r2SCAN+rVV10 predicts that La₄IrTe₃ in #65 has a bulk modulus B of 60 GPa.